{"compound": "Ta4Nb2Al7", "space_group": "R-3m", "method": "r2SCAN", "unit cell volume (hexagonal axes) [Å³]": 630.2, "number of formula units Z": 3, "volume per atom [Å³]": 16.16}